Computed values

Compound & Space group & Functional & Result \\
\hline
CaSi₂SrZn₂ & P-3m1 & DFT-r2SCAN & shear modulus 46.2 GPa; Young's modulus 109 GPa; Poisson ratio 0.18; density 3.89 g/cm³; hydrostatic bulk modulus 54.8 GPa; universal anisotropy index 0.65 \\
HfSbTe & Immm & DFT-r2SCAN & shear modulus 54 GPa; Young's modulus 132 GPa \\
S₈Sc₅Y₃ & R-3m & DFT-r2SCAN & shear modulus 53.0 GPa; Young's modulus 136 GPa; Poisson ratio 0.28; density 4.09 g/cm³; hydrostatic bulk modulus 103 GPa; universal anisotropy index 2.0 \\
C₁₀H₁₀BaO₈S₂ & C2/c & r²SCAN+rVV10 & shear modulus 10.3 GPa; Young's modulus 27.5 GPa; Poisson ratio 0.33; density 2.38 g/cm³; hydrostatic bulk modulus 19.5 GPa; universal anisotropy index 6.6 \\
Fe₂HfSn & Fm-3m & DFT-r2SCAN & shear modulus 76.4 GPa; Young's modulus 192 GPa; Poisson ratio 0.26; density 10.9 g/cm³; hydrostatic bulk modulus 131 GPa; universal anisotropy index 0.29 \\
CaY2Sn9 & P4/mmm & DFT-r2SCAN & shear modulus 21.0 GPa; Young's modulus 56.1 GPa; Poisson ratio 0.34; density 6.81 g/cm³; hydrostatic bulk modulus 57.7 GPa; universal anisotropy index 0.94 \\
GeMnO₄ & I4₁md & r²SCAN+U & shear modulus 141 GPa; Young's modulus 356 GPa; Poisson ratio 0.26; density 5.70 g/cm³; hydrostatic bulk modulus 247 GPa; universal anisotropy index 1.5 \\
O₉Sc₂Si₃ & P-1 & DFT-r2SCAN & shear modulus 71 GPa; Young's modulus 184 GPa \\
La₂MnN₃ & Immm & DFT-r2SCAN & shear modulus 82.7 GPa; Young's modulus 209 GPa; Poisson ratio 0.26; density 6.80 g/cm³; hydrostatic bulk modulus 147 GPa; universal anisotropy index 0.16 \\
SSe₃Sn₃ & P2₁/m & r²SCAN+rVV10 & shear modulus 18.6 GPa; Young's modulus 47.2 GPa; Poisson ratio 0.27; density 5.66 g/cm³; hydrostatic bulk modulus 30.0 GPa; universal anisotropy index 1.1 \\
paramontroseite vanadium dioxide & Pnma & r²SCAN+U & shear modulus 73 GPa; Young's modulus 187 GPa \\
sodium peroxide & Cmce & DFT-r2SCAN & shear modulus 29 GPa; Young's modulus 74 GPa \\
Fe₃Ni₂Si₃ & P6₃/mcm & DFT-r2SCAN & shear modulus 86 GPa; Young's modulus 225 GPa \\
Fe₂Pt₂V & C2/m & DFT-r2SCAN & shear modulus 75.5 GPa; Young's modulus 200 GPa; Poisson ratio 0.33; density 13.2 g/cm³; hydrostatic bulk modulus 193 GPa; universal anisotropy index 1.6 \\